{"compound": "Sr₂Mn₂O₅", "space_group": "Pbam", "method": "r2SCAN+U", "Sr-projected ⟨ωph⟩ [cm⁻¹]": 143, "Mn-projected ⟨ωph⟩ [cm⁻¹]": 293, "O-projected ⟨ωph⟩ [cm⁻¹]": 388}